Calculated properties

- Y11In6Ge4 (I4/mmm): DFT (r2SCAN) elastic constant C11 136 GPa, elastic constant C12 44.2 GPa, elastic constant C13 35.9 GPa, elastic constant C33 125 GPa, elastic constant C44 41.2 GPa, elastic constant C66 49.6 GPa
- MgAl2Cl8 (C2/c): r2SCAN+rVV10 elastic constant C44 8.1 GPa, elastic constant C55 11.7 GPa, elastic constant C66 7.4 GPa, elastic constant C15 -7.9 GPa, elastic constant C25 -0.7 GPa, elastic constant C35 -5.1 GPa
- Sc3Rh4As4 (scandium rhodium arsenide) (Immm): DFT (r2SCAN) elastic constant C44 65.9 GPa, elastic constant C55 51.1 GPa, elastic constant C66 74.5 GPa
- CsLi2Cl3 (cesium lithium chloride) (Pbcn): r2SCAN+rVV10 elastic constant C11 46.5 GPa, elastic constant C12 6.2 GPa, elastic constant C13 10.2 GPa, elastic constant C22 35.9 GPa, elastic constant C23 17.0 GPa, elastic constant C33 41.7 GPa
- Ca2NiRh4Sb3 (calcium nickel rhodium antimonide) (P-4m2): DFT (r2SCAN) elastic constant C11 143 GPa, elastic constant C12 84.1 GPa, elastic constant C13 110 GPa, elastic constant C33 173 GPa, elastic constant C44 34.7 GPa, elastic constant C66 39.5 GPa
- CaB3O3(OH)5·H2O (P-1): r2SCAN+rVV10 elastic constant C44 20.1 GPa, elastic constant C55 26.7 GPa, elastic constant C66 28.2 GPa, elastic constant C14 -6.3 GPa, elastic constant C15 -0.5 GPa, elastic constant C16 8.0 GPa
- Cs4FeO3 (P-1): r2SCAN+U+rVV10 elastic constant C45 0.2 GPa, elastic constant C46 2.0 GPa, elastic constant C56 -4.6 GPa
- Pd6GeSb (P4/mmm): DFT (r2SCAN) elastic constant C11 219 GPa, elastic constant C12 139 GPa, elastic constant C13 140 GPa, elastic constant C33 223 GPa, elastic constant C44 59.6 GPa, elastic constant C66 56.9 GPa
- SnSe (tin selenide) (P21/m): r2SCAN+rVV10 elastic constant C46 2.8 GPa
- intermetallic Ti3WAl (C2/m): DFT (r2SCAN) elastic constant C46 6.9 GPa
- intermetallic Ca3Rh2Ga4 (C2/m): DFT (r2SCAN) elastic constant C46 -0.3 GPa
- ScHf4Co5 (P4/mmm): DFT (r2SCAN) elastic constant C11 261 GPa, elastic constant C12 82.9 GPa, elastic constant C13 82.5 GPa, elastic constant C33 256 GPa, elastic constant C44 78.8 GPa, elastic constant C66 81.3 GPa
- Zr4GaGe (zirconium gallium germanide) (I422): DFT (r2SCAN) elastic constant C11 196 GPa, elastic constant C12 69.3 GPa, elastic constant C13 81.0 GPa, elastic constant C33 219 GPa, elastic constant C44 98.0 GPa, elastic constant C66 72.1 GPa
- Cu2Ru3O8 (copper ruthenium oxide) (C2/m): DFT (r2SCAN) elastic constant C44 66.0 GPa, elastic constant C55 67.3 GPa, elastic constant C66 36.8 GPa, elastic constant C15 22.4 GPa, elastic constant C25 3.1 GPa, elastic constant C35 0.3 GPa
- intermetallic Hf3Zr2Fe2 (C2/m): DFT (r2SCAN) elastic constant C46 7.6 GPa
- CuFeAsO6 (C2/c): r2SCAN+U elastic constant C44 36.5 GPa, elastic constant C55 45.1 GPa, elastic constant C66 94.6 GPa, elastic constant C15 42.1 GPa, elastic constant C25 2.6 GPa, elastic constant C35 43.6 GPa